According to r²SCAN, NbCo$_{2}$Si [Cmc2$_{1}$] has a density of 7.89 g/cm³, an energy above competing phases of 136 meV/atom, a cohesive energy of 5.52 eV/atom and a states at Fermi level of 0.52 per eV per atom.

According to r2SCAN+rVV10, MnNb$_{3}$P$_{4}$ [P6$_{3}$/mmc] has a density of 6.10 g/cm³, an energy above competing phases of 11 meV/atom, a cohesive energy of 5.73 eV/atom and a states at Fermi level of 0.31 per eV per atom.

According to r2SCAN+rVV10, MgGeBi$_{2}$ [P3m1] has a density of 7.16 g/cm³, an energy above competing phases of 113 meV/atom, a cohesive energy of 2.76 eV/atom and a states at Fermi level of 0.13 per eV per atom.

According to r²SCAN, Cr$_{2}$K$_{2}$HAsO$_{10}$ [P3$_{2}$21] has a density of 2.86 g/cm³.

According to r²SCAN, HfAl$_{2}$N$_{3}$ [P6$_{3}$mc] has a density of 6.84 g/cm³, an energy above competing phases of 298 meV/atom, a cohesive energy of 6.08 eV/atom and a states at Fermi level of 0.20 per eV per atom.

At the r²SCAN level, Ca9In3O2 [P-3m1] shows a density of 3.40 g/cm³, an energy above competing phases of 24 meV/atom, a cohesive energy of 3.48 eV/atom and a states at Fermi level of 0.48 per eV per atom.

According to PBEsol, Na$_{2}$LaO$_{5}$P [Pna2$_{1}$] has a density of 4.00 g/cm³ and an energy above competing phases of 61 meV/atom.

At the r²SCAN level, Ti$_{6}$Sc$_{2}$O [P$\bar{3}$m1] shows a density of 4.26 g/cm³, an energy above competing phases of 106 meV/atom, a cohesive energy of 4.94 eV/atom and a states at Fermi level of 0.83 per eV per atom.

According to r2SCAN+rVV10, AgHg2AlSe4 [I-42m] has a density of 6.66 g/cm³, an energy above competing phases of 17 meV/atom and a cohesive energy of 2.87 eV/atom.

At the r2SCAN+U level, IrCuCa$_{2}$O$_{6}$ [C2/m] shows a density of 6.07 g/cm³ and a formation energy with spin-orbit coupling of -1.892 eV/atom.

According to PBEsol, SnZnAg [P6$_{3}$mc] has a density of 7.229 g/cm³, a mean distance to the nearest neighbour of 2.629 Å, a lattice constant a of 4.539 Å, a lattice constant c of 7.517 Å and a mean distance from the Ag site to its 14 nearest neighbours of 3.474 Å.

At the r²SCAN level, NiAs-type TiSe shows a density of 5.83 g/cm³, a cohesive energy of 4.85 eV/atom and a states at Fermi level of 0.565 per eV per atom.

According to r2SCAN+rVV10, amorphous Hf90Al5La5 oxynitride with 50% N (remark: a learned potential made the glass) has a density of 9.61 g/cm³.

According to r²SCAN, amorphous Co58Nb18Si17Al7 (remark: a learned potential made the glass) has a density of 7.745 g/cm³, a mean coordination of 12.305, a mean bond length of 2.602 Å and a formation energy of -0.164 eV/atom.

At the r2SCAN+U level, V$_{2}$ThCaO$_{8}$ [I$\bar{4}$] shows a density of 5.52 g/cm³ and an energy above competing phases of 20 meV/atom.

According to r²SCAN, CrSiPO [P4/nmm] has a density of 3.24 g/cm³.